DFT results

BaNbSbO₆ (P-31c), tungsten-on-antimony substitution
functional: DD-RSH-CAM
remark: further charges may be stable
transition level above valence band (+1/0): 4.69 eV
transition level below conduction band (+1/0): 1.25 eV
transition level above valence band (0/-1): 5.68 eV
transition level below conduction band (0/-1): 0.26 eV

TaNb₂Al₉ (Fmmm)
functional: DFT (r2SCAN)
density of states within about 0.4 eV of the Fermi level: 0.151 states/eV per atom

LaSe₂Br₂ (P-1)
functional: hybrid DFT (HSE06)
theoretical band gap: 1.1 eV

C₁₀H₁₄MnN₈O₂ (P-1)
functional: r2SCAN+rVV10 shifted to the HSE06 gap
onset of direct absorption at 1 per μm: 5.31 eV
theoretical onset above band gap: 0.08 eV
direct absorption at 589 nm: 0.00 per μm
efficiency of an ideal solar cell 0.5 μm thick by direct absorption: 0.0 %

HoPt2In (P63/mmc)
functional: DFT (r2SCAN)
rms displacement along one axis at 298 K (Ho): 0.080 Å
rms displacement along one axis at 298 K (Pt): 0.083 Å
rms displacement along one axis at 298 K (In): 0.088 Å

La₃YPt₈ (Cm), silver-on-platinum substitution (site 1 of 4), sublattice concentration 1/24
functional: DFT (r2SCAN)
substitution energy: 1.6 eV

CsSbO₂ (C2/c)
functional: DFT (r2SCAN)
gap slope with pressure: 61.1 meV/GPa
theoretical gap slope with log volume: -1.20 eV
theoretical least direct gap slope with log volume: -0.96 eV
hydrostatic bulk modulus: 19.6 GPa

MgAgZn (P-6m2)
functional: DFT (r2SCAN)
lowest optical phonon at the zone centre (negative if imaginary): 52.56 cm⁻¹

LiOH (P4/nmm), neutral hydrogen-site vacancy, 24-site supercell, all Δμ = 0 relative to the elemental phases
functional: r2SCAN+D4
formation energy: 3.0 eV

Zn₅Se₄S (R3m), zinc-site vacancy, Wyckoff position 3a (0, 0, 0.2)
functional: r2SCAN with HSE06 band edges
remark: further charges may be stable
unpaired electrons (charge +2): 0.00
unpaired electrons (charge -1): 1
unpaired electrons (charge -2): 0.00

Sr₂ZnS₃ (Pnma)
functional: DFT (r2SCAN)
mean electron effective mass: 0.48 electron masses

Mn₃GeO₆ (R3)
functional: r2SCAN+U
magnetisation: 0.34 T